First-principles data

Ho2Cu2In in P4/mbm was studied in r2SCAN meta-GGA, where its interband imaginary permittivity ε″ at 0.5 eV equals 54, its interband imaginary permittivity ε″ at 0.75 eV equals 31, its interband imaginary permittivity ε″ at 1 eV equals 36, its interband imaginary permittivity ε″ at 1.25 eV equals 29, its interband imaginary permittivity ε″ at 1.5 eV equals 19 and its interband imaginary permittivity ε″ at 2 eV equals 16.
HfTiS3Se in Pm, #6 was studied in rev-vdW-DF2, where its K0 equals 38 GPa.
Within GGA-PBEsol, Zr2NbRuN4 in Pmm2 (remark: without LO-TO splitting) is found to have a top zone-centre optical mode of 706 cm⁻¹.
CsY2TlSe4 in P-6m2, #187 was studied in GGA-PBEsol, where its wavenumber of the lowest-lying optical phonon at the Brillouin zone centre (negative if imaginary) equals 37.46 cm⁻¹.
Within r2SCAN meta-GGA, Sr3RuN3 in Cmcm, #63 is found to have a calculated bandgap of 0.1 eV.
Within r2SCAN+U, CaCo3Si4O12 in P1, #1 is found to have an E_hull of 14 meV/atom and a calculated density of 3.94 g/cm^3.
Within AM05, Ba4SnBr10 in I4/m, #87 is found to have an E_form of -2.2 eV atom⁻¹.
BaTiSiO5 in C2/c, #15 was studied in r2SCAN meta-GGA, where its average atomic basin volume of barium from Bader analysis equals 22.2 Å³, its average atomic basin volume of titanium from Bader analysis equals 7.1 Å³, its average atomic basin volume of silicon from Bader analysis equals 2.9 Å³ and its average atomic basin volume of oxygen from Bader analysis equals 14.4 Å³.
Within r2SCAN meta-GGA, the (101) surface plane of Ti4RhPd in P4/mmm, #123 (11.6 Å film) is found to have an average distance from each atom to its closest neighbor of 2.630 angstrom, a film thickness (nucleus to nucleus) of 10.60 angstrom and a minimum nearest-neighbour distance of 2.462 angstrom.
Within r2SCAN+U, CsNp(SO4)2 in P21/c, #14 is found to have an E_hull of 0.0 meV/atom and a calculated density of 5.03 g/cm^3.
Within r2SCAN meta-GGA, Sr2Pd4InGe3 in P-4m2, #115 is found to have a reflectivity (450 nm) of 49 %, a reflectivity (550 nm) of 69 %, a reflectivity (633 nm) of 72 % and a reflectivity (650 nm) of 72 %.
ordered ZnSe0.75S0.25 in R3m, #160 was studied in r2SCAN meta-GGA, where its principal component of the electric field gradient at the sulfur site equals -1.64 ×10²¹ V/m², its EFG asymmetry parameter η at the S site equals 0.00, its unsigned quadrupole coupling constant (QCC) of S equals 2.75 MHz and its highest zero-field quadrupole resonance frequency of the S nuclei equals 1.37 MHz.
Lithium in an interstitial position in pyrite-type tin dioxide was studied in HSE06 hybrid DFT, where its (+/0) donor level above the valence band equals 2.57 eV and its (+/0) donor level below the conduction band equals 0.00 eV.
Within r2SCAN meta-GGA, the (111) surface plane of Ag2SeO4 (silver selenate) in Fddd, #70 (terminated by Ag over O) is found to have an ESS − EV (filled surface states) of 0.16 eV and a direction-averaged surface stress (tensile positive) of 0.5 N/m.
Within HSE06+BSE, CsPdO6Br in P312, #149 (on the lattice of CsPdO6I) is found to have an E_opt (first bright exciton) of 2.200 eV.
Within r2SCAN meta-GGA, YbNi2Zn3 in P6/mmm is found to have a principal component of the electric field gradient at the nickel site of 2.74 ×10²¹ V/m², an EFG asymmetry parameter η at the Ni site of 0.00, an unsigned quadrupole coupling constant (QCC) of Ni of 10.7 MHz, a highest zero-field quadrupole resonance frequency of the Ni nuclei of 5.37 MHz, a principal component of the electric field gradient at the zinc site of 6.49 ×10²¹ V/m² and an EFG asymmetry parameter η at the Zn site of 0.55.
Se0.5Sb0.2S0.16Ge0.14 glass was studied in r2SCAN+rVV10 (remark: a learned potential made the glass), where its harmonic vibrational heat capacity per unit mass at 500 K equals 0.308 J/g·K and its harmonic vibrational heat capacity per unit mass at 600 K equals 0.310 J/g·K.
Within r2SCAN meta-GGA, PdCu2Al3 in P4/mmm, #123 is found to have a calculated density of 6.516 g/cm^3, an average distance from each atom to its closest neighbor of 2.580 angstrom, an a-axis length of 3.038 angstrom, a cell length c of 8.684 angstrom and a mean Cu-site bond distance (CN = 8) of 2.575 angstrom.
Ba2Au3Al4Sn in P-4m2, #115 was studied in r2SCAN meta-GGA, where its Fermi-level density of states equals 0.48 per eV per atom.
the SnO2(110)/AgCd2GaS4(100) heterojunction was studied in r2SCAN+rVV10 with HSE06 band edges, where its hole barrier from SnO2 into AgCd2GaS4 equals -2.06 eV and its electron barrier from AgCd2GaS4 into SnO2 equals -1.43 eV.
Within r2SCAN meta-GGA, CaRh4In6 in I-42m, #121 is found to have a number of 4d electrons per rhodium atom in filled states of 8.5, a rhodium 4d band centre (filled states only, Fermi level at zero) of -2.04 eV, a number of 5s electrons per indium atom in filled states of 1.2, an indium 5s band centre (filled states only, Fermi level at zero) of -5.32 eV, a number of 5p electrons per indium atom in filled states of 1.9 and an indium 5p band centre (filled states only, Fermi level at zero) of -2.83 eV.
PbMgMnBr6 in P-31c, #163 was studied in r2SCAN+U+rVV10, where its mn* parallel to the (001) plane equals 1.1 m₀ and its electron effective mass along [001] equals 0.59 m₀.
Within r2SCAN meta-GGA, Cs3BeF5 in I4/mcm is found to have a number of 5p electrons per cesium atom in filled states of 5.9, a centroid of the occupied Cs 5p PDOS (E_VBM = 0) of -5.29 eV, a number of 2p electrons per fluorine atom in filled states of 5.8 and a centroid of the occupied F 2p PDOS (E_VBM = 0) of -1.56 eV.
Within r2SCAN+U, Cu3SnO4 in I-42m, #121 is found to have a solar absorptance at zero transmittance of 78 %, a luminous transmittance T_lum for a 10 nm thin film of 79 %, a bandwidth of hyperbolic dispersion of 0.00 eV and an average imaginary part of the interband relative permittivity (800–2500 nm) of 9.2.
LiFeF6 in P42nm, #102 was studied in r2SCAN+U, where its cell volume per atom equals 11 Å³/atom.
Within r2SCAN meta-GGA, ZnSiAsP in Cc, #9 is found to have a single-axis rms displacement u_rms (Zn, 298 K) of 0.097 angstrom, a single-axis rms displacement u_rms (Si, 298 K) of 0.079 angstrom, a single-axis rms displacement u_rms (As, 298 K) of 0.080 angstrom and a single-axis rms displacement u_rms (P, 298 K) of 0.080 angstrom.
Hg3Se2Cl2 in I213 was studied in r2SCAN+rVV10, where its E_hull equals 0.0 meV/atom, its cohesive energy of the solid equals 2.05 eV atom⁻¹, its calculated density equals 7.42 g/cm^3 and its formation energy per atom including spin-orbit coupling equals -0.586 eV atom⁻¹. When it is measured, the density is 7.65 g/cm³ (cubic, X-ray density).
Within TASK, Sr4PbO5 in I4/mmm is found to have an average electron effective mass of 0.26 m₀.
AlCrCl6 in C2 was studied in r2SCAN+U+rVV10, where its spontaneous magnetization equals 0.20 T.
Within GGA-PBEsol, Ba2SiS2Se2 in P21/m, #11 is found to have an average electron effective mass of 1.30 m₀.
Within r2SCAN meta-GGA, HfWO4 in Pmn21, #31 is found to have a net spin moment of 0.0 μB per atom.
Within r2SCAN meta-GGA, MnAuSe4 in P2/m, #10 (remark: metallic, and in good metals electrons carry most of the heat) is found to have a Pugh ratio (K/G) of 1.65, a longitudinal wave velocity of 3.10 km s⁻¹, a transverse speed of sound of 1.80 km s⁻¹, a vm of 1.99 km s⁻¹, a TD of 208 K and a minimum lattice thermal conductivity κ_min of 0.46 W/(m·K).